Simulation summary

r2SCAN-L predicts that CuPtZr4 (I422) has an average DOS within approximately ±0.2 eV of the Fermi level of 1.091 states/eV per atom.